Calculated properties

- RhPd3As2 [No. 72]: r²SCAN absorption cross section per unit volume of a small sphere in water from 400 to 700 nm 15 μm²/μm³, absorption cross section per unit volume of a small sphere in water from 700 to 1350 nm 5.1 μm²/μm³